Computed values

Calculations on BiSbTe2S [R3m, No. 160] with GW (G0W0@r²SCAN) yield a calculated bandgap of 0.68 eV.

With HSE06, we obtain for Ca6VN5 [P63/mcm] a calculated bandgap of 2.06 eV.

Calculations on ScB2N3 [P63/m] with rVV10 yield a calculated bandgap of 1.49 eV.

Calculations on LiCuP [C2/m, No. 12] with r2SCAN yield a calculated bandgap of 0.00 eV.

With MN15-L, we obtain for SrCdSn2P4 [I-4, No. 82] a calculated bandgap of 0.97 eV.

Measurements on NbSe2 (trigonal prismatic polymorph) find a band gap of 0 eV (a metal, no gap). With B1WC, we obtain for NbSe2 [I41/a] (remark: doubtful) a calculated bandgap of 0.54 eV.

With PBEsol, we obtain for Cd2GeS4 [I-4] (on the lattice of Cd2GeSe4) a calculated bandgap of 1.42 eV.

Calculations on thallous oxide [R-3m, No. 166] with r²SCANh yield a calculated bandgap of 1.32 eV.